| formula | symmetry | case | functional | remark | result |
|---|---|---|---|---|---|
| Mg₃TaIr₄ | P4/mmm, tetragonal | - | BEEF-vdW | - | DOS near E_F (about ±0.2 eV) 0.216 states/eV per atom |
| Cd₅Ag | P-6m2, hexagonal | - | mBEEF | doubtful | DOS near E_F (about ±0.2 eV) 0.190 states/eV per atom |
| TiFe₃Al₂ | P4/mmm, tetragonal | - | PBEsol | - | DOS near E_F (about ±0.2 eV) 0.989 states/eV per atom; spin polarization near the Fermi level -54.78 %; maximum local spin moment 0.951 Bohr magnetons |
| C49 ZrSi₂ | - | +2.25% [100] uniaxial strain | TPSS | doubtful: the k-mesh, or the interpolation on it, may be too coarse | DOS near E_F (about ±0.2 eV) 0.262 states/eV per atom |
| Ba2NiAl | R3m | - | SOGGA | - | DOS near E_F (about ±0.2 eV) 1.063 states/eV per atom; mean Fermi velocity ⟨v_F⟩ 3.000 10⁵ m/s |
| Ti₂BAs | Cmcm, orthorhombic | - | r²SCAN+SOC | - | DOS near E_F (about ±0.2 eV) 0.431 states/eV per atom |
| YScAuAg(110) surface | P4mm, tetragonal | slab thickness = 4.9 Å | PBEsol | - | DOS near E_F (about ±0.2 eV) 0.922 states/eV per atom |
| Y₂InN | P6₃/mmc, hexagonal | - | HSE06 | - | DOS near E_F (about ±0.2 eV) 0.447 states/eV per atom |
| CsRbIrCl4Br2 | I-4m2 | +3.6% biaxial strain in the (001) plane, other dimensions held | r2SCAN | - | DOS near E_F (about ±0.2 eV) 0.644 states/eV per atom; spin polarization near the Fermi level -95.27 %; maximum local spin moment 0.569 Bohr magnetons; E(ε) − E(0) 6.588 meV per atom; mean in-plane stress (negative in compression) 0.877 GPa |
| Be₂Au | Fd-3m, cubic | - | LDA | - | DOS near E_F (about ±0.2 eV) 0.126 states/eV per atom |
| Zr3Ti3GaBi2 | P-62m | +0.8% biaxial strain in the (0001) plane | vdW-DF3-opt2 | - | DOS near E_F (about ±0.2 eV) 0.384 states/eV per atom |
| Cd₃Ga₂ | P-3m1, trigonal | same cell size and shape as Ag₃Ga₂ | PBEsol | doubtful | DOS near E_F (about ±0.2 eV) 0.319 states/eV per atom |
| Sc₂SnN(11-20) surface | R-3m, rhombohedral | slab thickness = 8.2 Å | HSE06 | - | DOS near E_F (about ±0.2 eV) 0.389 states/eV per atom |
| PbInN | P4/nmm | - | HSE06 | - | DOS near E_F (about ±0.2 eV) 0.243 states/eV per atom |
| CoPdSi₂ | Pmc2₁, orthorhombic | - | r2SCAN | - | DOS near E_F (about ±0.2 eV) 0.269 states/eV per atom |
| HfNiSi₂(100) surface | P4/nmm, tetragonal | slab thickness = 14.6 Å | r²SCAN+rVV10 | - | DOS near E_F (about ±0.2 eV) 0.526 states/eV per atom |
| Ta₄Nb₃(0001) surface | R-3m, rhombohedral | slab thickness = 6.6 Å | r²SCAN+SOC | - | DOS near E_F (about ±0.2 eV) 1.019 states/eV per atom |
| Cu₂STe | P-4m2, tetragonal | - | HSE06 | - | DOS near E_F (about ±0.2 eV) 0.431 states/eV per atom; mean Fermi velocity ⟨v_F⟩ 6.238 10⁵ m/s |
| WPt₂Ni₂ | C2/m, monoclinic | - | HSE06 | - | DOS near E_F (about ±0.2 eV) 0.473 states/eV per atom; Hill shear modulus 108.5 GPa; Young's modulus (Voigt–Reuss–Hill average) 288.6 GPa; Poisson's ratio ν_H in the Hill approximation 0.329; v_L (polycrystal) 4.963 km s⁻¹; transverse acoustic velocity v_T in polycrystalline form 2.505 km s⁻¹ |
| Ni3B | R-3c | on the lattice of Ni3C | HSE06 | - | DOS near E_F (about ±0.2 eV) 0.280 states/eV per atom |
| AgCuSe | P6₃/mmc, hexagonal | same cell size and shape as NaCuSe | HSE06 | - | DOS near E_F (about ±0.2 eV) 0.033 states/eV per atom |
| α-VIr | - | +1.2% [010] uniaxial strain | r2SCAN | - | DOS near E_F (about ±0.2 eV) 0.513 states/eV per atom; mean Fermi velocity ⟨v_F⟩ 3.085 10⁵ m/s; E(ε) − E(0) 1.760 meV per atom; uniaxial normal stress (compression negative) 3.576 GPa |
| Ti₂Rh | I4/mmm, tetragonal | (100) biaxial strain, ε = -1% | LDA | - | DOS near E_F (about ±0.2 eV) 0.510 states/eV per atom; mean Fermi velocity ⟨v_F⟩ 3.917 10⁵ m/s |
| ZrCo7 | P-6m2 | - | BLYP | - | DOS near E_F (about ±0.2 eV) 1.134 states/eV per atom; spin polarization near the Fermi level -56.91 %; maximum local spin moment 1.448 Bohr magnetons |
| Pd₂InGa | Fm-3m, cubic | - | SCAN | - | DOS near E_F (about ±0.2 eV) 0.364 states/eV per atom; mean Fermi velocity ⟨v_F⟩ 9.342 10⁵ m/s |
| Mn2GeAl | P4/mmm | - | PBEsol+SOC | - | DOS near E_F (about ±0.2 eV) 1.070 states/eV per atom; maximum local spin moment 1.295 Bohr magnetons; maximum on-site orbital magnetic moment (absolute value) 0.029 Bohr magnetons |
| NiPd5Cd2 | I4/mmm | - | PBEsol+SOC | - | DOS near E_F (about ±0.2 eV) 1.027 states/eV per atom; maximum local spin moment 0.657 Bohr magnetons; maximum on-site orbital magnetic moment (absolute value) 0.109 Bohr magnetons |
| Ta₄In | I4/m, tetragonal | - | r2SCAN | - | DOS near E_F (about ±0.2 eV) 0.573 states/eV per atom |
| HfTiIn | P4/nmm | - | optB88-vdW | - | DOS near E_F (about ±0.2 eV) 0.965 states/eV per atom |
| TaNiAl2 | P4/mmm | (110) surface, 6.0 Å film | vdW-DF-C09 | - | DOS near E_F (about ±0.2 eV) 0.656 states/eV per atom |
| Pt3Pd | I4/mmm | +3% biaxial strain in the (001) plane | LDA (VWN) | - | DOS near E_F (about ±0.2 eV) 1.754 states/eV per atom; mean Fermi velocity ⟨v_F⟩ 2.915 10⁵ m/s |
| Pt₅NiZn₄ | P4/mmm, tetragonal | - | PBEsol | - | DOS near E_F (about ±0.2 eV) 0.548 states/eV per atom; spin polarization near the Fermi level -35.95 %; maximum local spin moment 0.578 Bohr magnetons |